Computed values

BaPb2Bi2Sb2 (R-3m, No. 166) | r2SCAN+rVV10 | volume of the unit cell (hexagonal axes, 21 atoms) 757.9 Å³